Simulation summary

TiMo2Mn in F-43m; HSE06 hybrid DFT; volume of the unit cell 226.4 Å³; number of formula units Z 4
Mg2SeTe in R-3m; DFT (PBEsol); cell volume V (hexagonal axes) 275.6 Å³; number of formula units Z 3
Al4Se3S in P3m1; r²SCAN+D3(BJ); unit cell volume 192.4 Å³; number of atoms in the cell 8
Ti5Ru6Bi2 in I4/mmm; r2SCAN meta-GGA; cell volume V 438.1 Å³; number of atoms in the cell 26